DFT results

According to PBEsol, a neutral N-on-C antisite (next to 3 Hf and 3 V) in trigonal VHf5C2N4 (P3m1, no. 156) (48-atom cell) has a spin polarization near EF of 1.61 % and a highest spin moment of any atom of 0.301 μ_B.
According to PBEsol, a neutral Ag-site vacancy (next to 10 Ag and 2 Cr) in tetragonal Ag8Cr (I4/mmm, no. 139) (27-atom cell) (remark: doubtful) has a spin polarization near EF of -0.41 %.
At the PBEsol level, the (110) facet of CsCl-type ZnEr (9.9 Å film) shows a spin polarization near EF of -82.84 % and a highest spin moment of any atom of 2.484 μ_B.
At the HSE06 level, hexagonal CoZr2As2 (P63/mmc, no. 194) (remark: doubtful) shows a spin polarization near EF of -21.94 %.